Computed values

Q: What does DFT-HSE06 give for IrLaSiC (P4/nmm, #129)?
A: The conventional cell volume (Z = 2) is 137.3 Å³.

Q: What does DFT-r2SCAN give for LaPdAl3 (I4mm)?
A: The conventional cell volume (10 atoms) is 204.5 Å³ and the volume per atom is 20.45 Å³.

Task: estimate the DFT-PBE result for NaAu (sodium auride) (Fd3̄m, #227).
Answer: conventional cell volume 329.3 Å³ and number of formula units Z 8

Q: What does SCAN+rVV10 give for NiMoGe (P6̄m2, #187)?
A: The conventional cell volume (Z = 1) is 39.48 Å³ and the volume per atom is 13.16 Å³.

Task: estimate the vdW-DF3-opt1 result for CdNa₂GeS₄ (I4̄2m, #121).
Answer: conventional cell volume (16 atoms) 331.4 Å³

Q: What does DFT-r2SCAN give for InScRb₂O₄ (P3̄m1, #164)?
A: The conventional cell volume is 120.4 Å³, the number of atoms in the cell is 8 and the volume per atom is 15.05 Å³.

Q: What does DFT-r2SCAN give for Be₁₅Pt₈Ta₆ (Fm3̄m, #225)?
A: The conventional cell volume is 1379 Å³, the number of atoms in the cell is 116 and the volume per atom is 11.89 Å³.

Task: estimate the DFT-r2SCAN result for NdAlO3 (R-3c).
Answer: conventional cell volume (hexagonal axes) 318.3 Å³ and number of atoms in the cell 30